Computed values

We ran HSEsol on Al31Si16SbTe16 (space group P2) and found that its unit cell volume (Z = 1) is 1668 Å³.

When LuTi2Ir2 (space group I4/mmm) is calculated with MACE-MPA-0 (machine-learned potential), the cell volume (10 atoms) is 190.0 Å³.

When MgVN2 (space group P2/c) is calculated with r²SCAN, the unit cell volume (Z = 2) is 75.12 Å³.

We ran EAM (force field) on Co2PtNi (space group C2/m) and found that its cell volume is 93.83 Å³, its number of atoms in the cell is 8 and its volume per atom is 11.73 Å³.

We ran PBE+U on EuNiAs (space group P63/mmc) and found that its unit cell volume is 254.9 Å³ and its number of atoms in the cell is 12.

We ran PET-OMat-S (machine-learned potential) on Y3AlIn2N6 (space group P31m) and found that its volume of the unit cell is 193.7 Å³, its number of atoms in the cell is 12 and its volume per atom is 16.14 Å³.

We ran r²SCAN on GeAs (space group I41/a) and found that its unit-cell volume (Z = 16) is 808.0 Å³.

We ran GGA-PBE on Mg5Ti3Ni2 (space group P4/mmm) and found that its unit cell volume (10 atoms) is 183.5 Å³.

We ran GGA-PBE on CaCu5 (space group P6/mmm) and found that its cell volume V (Z = 1) is 92.88 Å³ and its volume per atom is 15.48 Å³.

When MgZn3S2Se2 (space group P3m1) is calculated with SevenNet-0 (machine-learned potential), the unit-cell volume is 181.6 Å³ and the number of formula units Z is 1.

When BeSeO4 (space group I-4) is calculated with r²SCAN, the unit cell volume is 154.3 Å³ and the number of atoms in the cell is 12.

We ran GGA-PBE on SnSiO4 (space group I-4) and found that its unit-cell volume (12 atoms) is 221.8 Å³.

We ran GGA-PBE on roquesite (copper indium sulfide) and found that its cell volume (16 atoms) is 349.9 Å³.

We ran GGA-PBEsol on Cr2Co3Sn2 (space group R3m) and found that its unit-cell volume (hexagonal axes) is 293.1 Å³, its number of atoms in the cell is 21 and its volume per atom is 13.96 Å³.

We ran r²SCAN on ZnSi2C2 (space group R3m) and found that its unit-cell volume (hexagonal axes) is 185.1 Å³ and its number of atoms in the cell is 15.

When Si2CGe (space group P3m1) is calculated with PET-MAD-S 1.6 (machine-learned potential), the conventional cell volume is 60.49 Å³ and the number of atoms in the cell is 4.

When Li2MnOF4 (space group Cmc2_1) is calculated with PBE+U, the cell volume is 361.9 Å³, the number of formula units Z is 4 and the volume per atom is 11.31 Å³.

When W3As4 (space group I4/mmm) is calculated with TM, the unit cell volume is 219.2 Å³ and the number of formula units Z is 2.

We ran MACE-MPA-0 (machine-learned potential) on Ti6CuGa2 (space group P-62m) and found that its unit cell volume is 145.4 Å³ and its number of formula units Z is 1.

We ran r²SCAN on Ti7Rh (space group Immm) and found that its conventional cell volume (16 atoms) is 264.3 Å³.

We ran r²SCAN on LiBF4 (lithium tetrafluoroborate) (space group I4_1/amd) and found that its unit cell volume is 228.5 Å³ and its number of atoms in the cell is 24.

When YSnSbO6 (space group P312) is calculated with r²SCAN, the cell volume V is 117.8 Å³, the number of formula units Z is 1 and the volume per atom is 13.09 Å³.

We ran MEAM (force field) on 9R Li (space group R-3m) and found that its cell volume (hexagonal axes) is 191.3 Å³ and its number of atoms in the cell is 9.

When Fe3PdB2 (space group Fmm2) is calculated with PET-OMat-S (machine-learned potential), the cell volume V is 238.1 Å³ and the number of atoms in the cell is 24.